Computed values

Q: What does DFT-LDA give for C15 CaPd₂?
A: The volume of the unit cell (Z = 8) is 425.0 Å³.

Q: What does PET-OMAD-S (machine-learned potential) give for Au₅Sn in P-1?
A: The volume of the unit cell is 107.4 Å³, the number of formula units Z is 1 and the volume per atom is 17.91 Å³.

Task: estimate the r2SCAN+rVV10 result for Zn₅Al₂S₈ in I-4m2.
Answer: unit cell volume (Z = 2) 594.0 Å³

Task: estimate the MS2 result for zinc-blende SiGe in F-43m.
Answer: cell volume 171.2 Å³, number of formula units Z 4 and volume per atom 21.41 Å³

Q: What does DFT (r2SCAN) give for MgNiPdGa in F-43m?
A: The unit cell volume (16 atoms) is 220.6 Å³.

Q: What does hybrid DFT (HSE06) give for SrCa6 in R-3?
A: The conventional cell volume (hexagonal axes) is 968.3 Å³ and the number of atoms in the cell is 21.

Task: estimate the DFT (PBEsol) result for LaIrZn in P-62m.
Answer: unit cell volume (Z = 3) 181.4 Å³

Task: estimate the r2SCAN+rVV10 result for KLaSiS₄ in P2₁.
Answer: unit cell volume 355.5 Å³ and number of atoms in the cell 14

Task: estimate the DFT (r2SCAN) result for BaMo₂O₆ in P-1.
Answer: unit cell volume 1079 Å³ and number of atoms in the cell 72

Q: What does r2SCAN+rVV10 give for NaB3H8 in Pmn21?
A: The cell volume V is 192.2 Å³ and the number of formula units Z is 2.

Q: What does MACE-MPA-0 (machine-learned potential) give for NbCu₂Al in P4/mmm?
A: The volume of the unit cell is 55.55 Å³, the number of formula units Z is 1 and the volume per atom is 13.89 Å³.

Q: What does DFT (PBEsol) give for Ga₄In₂N₂SbAs₃ in P1?
A: The volume of the unit cell is 247.4 Å³ and the number of atoms in the cell is 12.

Q: What does HSE06+D3 give for cubic CoSe₂ (remark: D3 may have made this false)?
A: The unit-cell volume (Z = 4) is 207.4 Å³.

Q: What does DFT (PBEsol) give for YBr₃ in Pmmn?
A: The unit cell volume is 269.3 Å³ and the number of formula units Z is 2.

Q: What does DFT (r2SCAN) give for Ti₂BN in Cmcm?
A: The unit cell volume (Z = 4) is 161.5 Å³.

Q: What does DFT (PBE) give for NpPd₂Cd₃ in P6/mmm?
A: The unit cell volume (Z = 1) is 128.9 Å³.